Calculated properties

According to r2SCAN+U, UInCsBr6 (No. 163) has an unsigned quadrupole coupling constant (QCC) of In of 27.4 MHz, a frequency of the uppermost In NQR line of 4.57 MHz, a principal EFG component Vzz at the Br site of 8.52 ×10²¹ V/m², a quadrupole asymmetry parameter for bromine of 0.74, an unsigned quadrupole coupling constant (QCC) of Br of 63.6 MHz and a frequency of the uppermost Br NQR line of 34.6 MHz.

At the r2SCAN+rVV10 level, C8H20Cl4MoO2 (P21/c) shows an unsigned quadrupole coupling constant (QCC) of O of 10.3 MHz and a frequency of the uppermost O NQR line of 2.91 MHz.